Computed values

compound & space group & functional & result \\
\hline
Fe₂CrBr₈ & Cm & r2SCAN+U+rVV10 & average Bader volume per Fe atom 13.2 Å^3; average Bader volume per Cr atom 10.3 Å^3; average Bader volume per Br atom 35.6 Å^3 \\
Co2Ni5Cu & Immm & r2SCAN & average Bader volume per Co atom 10.6 Å^3; average Bader volume per Ni atom 10.8 Å^3; average Bader volume per Cu atom 11.4 Å^3 \\
BaInSn & P63/mmc & r2SCAN & average Bader volume per Ba atom 30.2 Å^3; average Bader volume per In atom 32.2 Å^3; average Bader volume per Sn atom 42.6 Å^3 \\
Mn₃VCl₈ & R3̄m & r2SCAN+U+rVV10 & average Bader volume per Mn atom 11.1 Å^3; average Bader volume per V atom 11.3 Å^3; average Bader volume per Cl atom 28.1 Å^3 \\
Zr₃Pd₃Al₂ & P6₃/mcm & r2SCAN & average Bader volume per Zr atom 16.2 Å^3; average Bader volume per Pd atom 24.4 Å^3; average Bader volume per Al atom 10.5 Å^3 \\
Tl₂Pb₃ThTe₆ & C2/m & r2SCAN+rVV10 & average Bader volume per Tl atom 30.5 Å^3; average Bader volume per Pb atom 28.5 Å^3; average Bader volume per Th atom 24.9 Å^3; average Bader volume per Te atom 42.2 Å^3 \\
CaAg₆In₆ & Immm & r2SCAN & average Bader volume per Ca atom 15.5 Å^3; average Bader volume per Ag atom 20.1 Å^3; average Bader volume per In atom 23.0 Å^3 \\
Pt₂O₂F₃ & C2/c & r2SCAN & average Bader volume per Pt atom 13.4 Å^3; average Bader volume per O atom 10.3 Å^3; average Bader volume per F atom 11.7 Å^3 \\
Mg₆Ga₅N & R3̄c & r2SCAN & average Bader volume per Mg atom 6.7 Å^3; average Bader volume per Ga atom 30.6 Å^3; average Bader volume per N atom 22.0 Å^3 \\
PuBrCl & P3m1 & r2SCAN+rVV10 & average Bader volume per Pu atom 22.7 Å^3; average Bader volume per Br atom 33.4 Å^3; average Bader volume per Cl atom 29.3 Å^3 \\
K₄La₃NpTe₈ & R3̄m & r2SCAN+rVV10 & average Bader volume per K atom 22.6 Å^3; average Bader volume per La atom 23.8 Å^3; average Bader volume per Np atom 24.5 Å^3; average Bader volume per Te atom 52.7 Å^3 \\
V6O7F5 & P1 & r2SCAN+U & average Bader volume per V atom 7.9 Å^3; average Bader volume per O atom 12.6 Å^3; average Bader volume per F atom 11.5 Å^3 \\
Rb₃Ce₃ZrSe₈ & R3̄m & r2SCAN+rVV10 & average Bader volume per Rb atom 29.0 Å^3; average Bader volume per Ce atom 21.5 Å^3; average Bader volume per Zr atom 13.9 Å^3; average Bader volume per Se atom 39.4 Å^3 \\
MgWO₄ & P2/c & r2SCAN & average Bader volume per Mg atom 4.7 Å^3; average Bader volume per W atom 9.0 Å^3; average Bader volume per O atom 14.8 Å^3 \\
Zr₃Fe₈Sn & R3m & r2SCAN & average Bader volume per Zr atom 14.3 Å^3; average Bader volume per Fe atom 14.3 Å^3; average Bader volume per Sn atom 20.5 Å^3 \\
La₂Y₃Sn₂ & C2/m & r2SCAN & average Bader volume per La atom 31.1 Å^3; average Bader volume per Y atom 26.7 Å^3; average Bader volume per Sn atom 45.1 Å^3 \\
C₅H₁₁NO₂S & P2₁ & r2SCAN+rVV10 & average Bader volume per C atom 7.8 Å^3; average Bader volume per H atom 5.2 Å^3; average Bader volume per O atom 17.1 Å^3; average Bader volume per N atom 12.9 Å^3; average Bader volume per S atom 27.2 Å^3 \\
CaCu₆Al₆ & Immm & r2SCAN & average Bader volume per Ca atom 12.7 Å^3; average Bader volume per Cu atom 16.9 Å^3; average Bader volume per Al atom 12.1 Å^3 \\
ScZrGa₄ & Immm & r2SCAN & average Bader volume per Sc atom 11.8 Å^3; average Bader volume per Zr atom 16.0 Å^3; average Bader volume per Ga atom 19.2 Å^3 \\
KTl2Rh3F12 & R-3m & r2SCAN & average Bader volume per K atom 18.3 Å^3; average Bader volume per Tl atom 31.7 Å^3; average Bader volume per Rh atom 12.1 Å^3; average Bader volume per F atom 13.9 Å^3 \\
Rb₂Pa₂PuTe₆ & C2/m & r2SCAN+rVV10 & average Bader volume per Rb atom 30.7 Å^3; average Bader volume per Pa atom 23.9 Å^3; average Bader volume per Pu atom 24.4 Å^3; average Bader volume per Te atom 50.3 Å^3 \\
Cs₂CaHgCl₆ & Fm3̄m & r2SCAN+rVV10 & average Bader volume per Cs atom 38.6 Å^3; average Bader volume per Ca atom 12.6 Å^3; average Bader volume per Hg atom 18.8 Å^3; average Bader volume per Cl atom 32.3 Å^3 \\
Sc₄PdInAl₂ & R3̄m & r2SCAN & average Bader volume per Sc atom 12.3 Å^3; average Bader volume per Pd atom 28.1 Å^3; average Bader volume per In atom 29.5 Å^3; average Bader volume per Al atom 26.1 Å^3 \\
Lu₅Si₃C & P6₃/mcm & r2SCAN & average Bader volume per Lu atom 15.1 Å^3; average Bader volume per Si atom 29.7 Å^3; average Bader volume per C atom 16.0 Å^3 \\